Simulation summary

Q: What does r²SCAN give for Nb6ReRh in Pm-3?
A: The total magnetic moment per formula unit is 0.00 μB.

Task: estimate the r²SCAN result for KZn2ReN4 in I-42m.
Answer: net magnetic moment 0.00 μB per formula unit

Q: What does r2SCAN+rVV10 give for TaNb2Te5 in C2/m?
A: The net moment is 0.00 μB/formula unit.

Q: What does r2SCAN+U+rVV10 give for AgMn5I12 in C2/m?
A: The net moment per formula unit is 24.00 μB.

Q: What does r²SCAN give for ZrTi2Al in Amm2?
A: The net magnetic moment is 0.00 μB/formula unit.

Q: What does r2SCANh give for Rb2AgTaS4 in Fddd?
A: The total magnetic moment is 0.00 μB per formula unit.

Q: What does r2SCAN+U+rVV10 give for CdCl2-type MnCl2?
A: The total spin moment is 0.00 μB per formula unit.

Task: estimate the r²SCAN result for GeOCl2 in Cmc21.
Answer: total magnetic moment 0.00 μB/formula unit

Task: estimate the PBE result for Li2V3NbO8 in R-3m (remark: another spin order may be lower).
Answer: magnetic moment 5.61 μB/formula unit

Task: estimate the r²SCAN result for CrS in P63/mmc (remark: not the ground state).
Answer: net moment per formula unit 3.97 μB

Task: estimate the HSE06 result for Ag3VSe4 in Imm2 (remark: another spin order may be lower).
Answer: total magnetic moment 0.67 μB per formula unit

Task: estimate the r2SCAN+U result for PrCoO3 in Pnma (remark: 4f moments left out).
Answer: magnetic moment per formula unit 0.00 μB

Q: What does PBEsol give for IrCo2Ga in F-43m?
A: The magnetic moment is 3.40 μB per formula unit.

Task: estimate the r2SCAN+D4 result for LuBi2ScO6 in R3.
Answer: magnetic moment 0.00 μB/formula unit

Task: estimate the PBE+U result for KNaVF6 in F-43m (remark: another spin order may be lower).
Answer: net magnetic moment 1.00 μB per formula unit

Task: estimate the r2SCAN+rVV10 result for Ca7Mg2Sb2Te6 in P-3m1.
Answer: net moment per formula unit 0.00 μB

Task: estimate the r2SCAN+rVV10 result for Na2TiOS2 in P21/c.
Answer: total magnetic moment per formula unit 0.00 μB

Task: estimate the r²SCAN result for Ba3TaNb4O15 in P4/mbm.
Answer: magnetic moment 0.00 μB per formula unit

Task: estimate the r²SCAN result for Al4Ge3 in I-4m2.
Answer: magnetic moment 0.00 μB/formula unit

Task: estimate the HSE06 result for L12 CrPd3 in Pm-3m (remark: other calculations of this phase find no net moment).
Answer: net magnetic moment 0.66 μB/formula unit

Task: estimate the r²SCAN result for Fe5Ge in P-3m1.
Answer: magnetic moment 12.85 μB per formula unit

Q: What does r²SCAN give for 312 MAX phase Ti3SnC2?
A: The net magnetic moment per formula unit is 0.00 μB.

Q: What does r²SCAN give for MgAl2O4 in P3m1?
A: The total spin moment is 0.00 μB per formula unit.

Q: What does r2SCANh give for orthorhombic CaHfO3?
A: The net magnetic moment per formula unit is 0.00 μB.

Q: What does r²SCAN give for Nb2CoZn3 in P63/mmc?
A: The net moment per formula unit is 0.00 μB.

Q: What does r²SCAN give for CoPt3Fe4 in C2/m (remark: another spin order may be lower)?
A: The net moment is 15.04 μB/formula unit.

Q: What does r²SCAN give for BaPbAu2Cl4F2 in Cmm2?
A: The magnetic moment is 0.00 μB/formula unit.

Q: What does r²SCAN give for HfCo4P2 in P42/mnm?
A: The net magnetic moment is 0.00 μB per formula unit.

Task: estimate the r2SCANh result for GaSe in Pnnm.
Answer: net magnetic moment 0.00 μB per formula unit

Task: estimate the r2SCAN+U result for K2MnSnF6 in R-3.
Answer: total magnetic moment 0.00 μB/formula unit

Q: What does r²SCAN give for B2 GdRh?
A: The total spin moment is 6.95 μB/formula unit.

Task: estimate the r²SCAN result for YMnAl5 in P4/mmm.
Answer: magnetic moment 0.00 μB/formula unit